When Lu15BiZr16O56 (C2) is calculated with r2SCAN meta-GGA, the unit cell volume is 2788 Å³ and the number of atoms in the cell is 176.
We ran r2SCAN+D3(BJ) on PbFCl-type LaSeF and found that its unit cell volume is 122.3 Å³ and its number of formula units Z is 2.
When La3SnO (Pm-3m) is calculated with r2SCAN meta-GGA, the unit cell volume (Z = 1) is 129.1 Å³.
When GeTiO$_{3}$ (Amm2) is calculated with DFT (PBE), the unit cell volume (Z = 2) is 126.3 Å³.
We ran DFT (PBE) on KBO$_{2}$ (R3) and found that its unit cell volume (hexagonal axes) is 717.1 Å³ and its number of formula units Z is 9.
We ran DFT (PBE) on Hg$_{4}$SnGeSe$_{8}$ (C2) and found that its unit cell volume is 816.7 Å³, its number of atoms in the cell is 28 and its volume per atom is 29.17 Å³.
We ran AM05 on HgZnTe$_{2}$ (R3m) and found that its unit cell volume (hexagonal axes) is 758.4 Å³ and its number of formula units Z is 6.
We ran r2SCAN meta-GGA on LiAuIn$_{2}$ (Cmcm) and found that its unit cell volume (Z = 4) is 345.8 Å³ and its volume per atom is 21.61 Å³.
When In3GaN4 (R3m) is calculated with DFT (PBE), the unit cell volume (hexagonal axes) is 360.6 Å³ and the number of formula units Z is 3.
When Sc$_{2}$NiGa (P4/mmm) is calculated with SG4, the unit cell volume (4 atoms) is 67.35 Å³.
When TaTiCoRu$_{5}$ (Pm) is calculated with r2SCAN meta-GGA, the unit cell volume is 111.1 Å³ and the number of formula units Z is 1.
We ran PET-MAD-S 1.6 (machine-learned potential) on LaTlSeTe (P$\bar{6}$m2) and found that its unit cell volume (Z = 2) is 283.9 Å³.
When Ga$_{4}$Al$_{2}$As$_{5}$P (C222) is calculated with DFT (PBEsol), the unit cell volume is 534.7 Å³, the number of formula units Z is 2 and the volume per atom is 22.28 Å³.
We ran PET-OMAD-S+D3(BJ) (machine-learned potential) on C$_{12}$H$_{24}$N$_{2}$Te$_{2}$ (P$\bar{1}$) and found that its unit cell volume is 369.0 Å³, its number of atoms in the cell is 40 and its volume per atom is 9.225 Å³.
When Ba$_{3}$Zn$_{2}$NiO$_{6}$ (C2) is calculated with HISS, the unit cell volume is 397.9 Å³, the number of atoms in the cell is 24 and the volume per atom is 16.58 Å³.
We ran r2SCAN meta-GGA on Ca$_{8}$As$_{2}$S$_{5}$ (I4/mmm) and found that its unit cell volume is 782.7 Å³ and its number of atoms in the cell is 30.
When Hf4ZrN5 (R-3m) is calculated with DFT (PBEsol), the unit cell volume (hexagonal axes, 30 atoms) is 342.6 Å³ and the volume per atom is 11.42 Å³.
We ran MACE-MPA-0 (machine-learned potential) on TiZn (R-3m) and found that its unit cell volume (hexagonal axes) is 96.73 Å³, its number of formula units Z is 3 and its volume per atom is 16.12 Å³.
When SrTi2Nb2O6 (P4/mmm) is calculated with r2SCANh, the unit cell volume is 133.2 Å³ and the number of formula units Z is 1.
We ran vdW-DF2 on SrWS$_{4}$ (I4$_{1}$/a) and found that its unit cell volume (Z = 4) is 677.6 Å³.
When Hg2Zn2Se3S (C2) is calculated with HSE06 hybrid DFT, the unit cell volume is 403.1 Å³ and the number of formula units Z is 2.
When BaAgInGe$_{2}$ (I$\bar{4}$m2) is calculated with r2SCAN meta-GGA, the unit cell volume is 246.1 Å³, the number of formula units Z is 2 and the volume per atom is 24.61 Å³.
When thortveitite (Sc2Si2O7) (C2/m) is calculated with r2SCAN+rVV10, the unit cell volume is 251.5 Å³ and the number of atoms in the cell is 22.
We ran rev-vdW-DF2 on YGa2 (P6/mmm) and found that its unit cell volume (3 atoms) is 62.16 Å³.
When rhombohedral K$_{2}$Sn$_{2}$O$_{3}$ is calculated with SCAN, the unit cell volume (hexagonal axes, Z = 3) is 443.0 Å³.
We ran DFT (PBE) on Cd$_{4}$HgTe$_{5}$ (Imm2) and found that its unit cell volume (20 atoms) is 727.6 Å³.
When Rb4MgCl6 (R-3c) is calculated with r2SCAN+rVV10, the unit cell volume (hexagonal axes) is 1993 Å³ and the number of atoms in the cell is 66.
When Cs$_{3}$La$_{3}$Te$_{2}$S$_{4}$ (P1) is calculated with TM, the unit cell volume is 430.1 Å³ and the number of formula units Z is 1.
We ran r2SCAN meta-GGA on MgZn$_{4}$Al$_{10}$O$_{20}$ (R3m) and found that its unit cell volume (hexagonal axes) is 1989 Å³ and its number of atoms in the cell is 210.
When Tl$_{2}$PdBr$_{5}$Cl (I4mm) is calculated with r2SCAN+rVV10, the unit cell volume (18 atoms) is 513.2 Å³.
We ran PET-OMAD-S (machine-learned potential) on Ga4PAs3 (I-42m) and found that its unit cell volume is 352.2 Å³ and its number of formula units Z is 2.
We ran DFT-LDA on Ti$_{2}$SbP (P6$_{3}$/mmc) and found that its unit cell volume is 137.7 Å³, its number of formula units Z is 2 and its volume per atom is 17.21 Å³.